r2SCAN meta-GGA predicts that Li5O6Os in C2/m has a closest Os–O contact distance of 1.84 Å and a closest Li–O contact distance of 2.04 Å. r2SCAN meta-GGA predicts that Hg4Ni in Im-3m has a closest Ni–Hg contact distance of 2.63 Å. r2SCAN meta-GGA gives AgCuF3 in P-1 a closest Cu–F contact distance of 1.89 Å and a closest Ag–F contact distance of 2.40 Å. r2SCAN meta-GGA gives Ba3O(CO4) in I4/mcm a closest C–O contact distance of 1.42 Å and a closest Ba–O contact distance of 2.63 Å. r2SCAN+U gives O6PuTlW in Imma a closest W–O contact distance of 1.91 Å, a closest Pu–O contact distance of 2.12 Å and a closest Tl–O contact distance of 2.71 Å. r2SCAN meta-GGA gives Sc8Te4Se3S in R-3m a closest Sc–S contact distance of 2.53 Å, a closest Sc–Se contact distance of 2.69 Å and a closest Sc–Te contact distance of 2.95 Å. r2SCAN+rVV10 predicts that SSeTa in P3m1 has a closest Ta–S contact distance of 2.47 Å and a closest Ta–Se contact distance of 2.59 Å. r2SCAN+U gives MoO2 in Fm-3m a closest Mo–O contact distance of 2.14 Å. r2SCAN meta-GGA gives CsGd2LiO4 in Cmcm a closest Li–O contact distance of 1.96 Å, a closest Gd–O contact distance of 2.28 Å and a closest Cs–O contact distance of 3.08 Å. r2SCAN meta-GGA predicts that AlGaN2 in P3m1 has a closest Al–N contact distance of 1.89 Å and a closest Ga–N contact distance of 1.93 Å. r2SCAN meta-GGA predicts that FeGe2La in P-1 has a closest Fe–Ge contact distance of 2.40 Å and a closest La–Fe contact distance of 3.18 Å. r2SCAN meta-GGA predicts that MgZrCu in P-62m has a closest Mg–Cu contact distance of 2.56 Å and a closest Zr–Cu contact distance of 2.83 Å. r2SCAN+rVV10 gives BiCaGaIn in Pmmm a closest Ca–Bi contact distance of 3.23 Å and a closest In–Ga contact distance of 3.23 Å. r2SCAN+U gives BiCrO6Os in P-31c a closest Os–O contact distance of 1.92 Å, a closest Cr–O contact distance of 1.96 Å and a closest Bi–O contact distance of 2.35 Å. r2SCAN+rVV10 predicts that Ag3Bi2GeTe6 in C2/m has a closest Ag–Te contact distance of 2.91 Å, a closest Ge–Te contact distance of 2.99 Å and a closest Bi–Te contact distance of 3.05 Å. r2SCAN meta-GGA gives PON in P1 a closest P–N contact distance of 1.54 Å and a closest P–O contact distance of 1.56 Å.